Calculated properties

We ran r2SCAN + spin-orbit coupling on InCsPo2 (space group I4/mcm) and found that its spin-orbit-induced spin splitting in the valence band is 0.00 meV, its valence-band spin-splitting coefficient α is 0.00 eV Å, its energy separation of the spin-split conduction bands is 0.00 meV and its conduction-band spin-splitting constant α is 0.00 eV Å.

We ran r2SCAN with hybrid band edges on an amorphous Hf0.9P0.1O2.05/3C-SiC stack (remark: a learned potential made the glass; this method failed its lab check) and found that its conduction-edge offset (barrier for electrons) is 2.408 eV and its valence-edge offset (barrier for holes) is 1.769 eV.

When CrPdF6 (space group P-1) is calculated with Boltzmann equation in the hybrid HSE06 (remark: without scattering by spins), the κ_lat anisotropy (most conductive over least conductive direction) at T = 300 K in HSE06 is 1.7, the smallest principal value of the lattice thermal conductivity tensor at 300 K (HSE06) is 7.10 W m-1 K-1 and the HSE06-BTE ⟨κ_l⟩ at 300 K is 9.38 W m-1 K-1.

We ran r2SCAN+rVV10 on U2O2IBr (space group P4mm) and found that its magnetic moment is 0.00 μ_B/atom.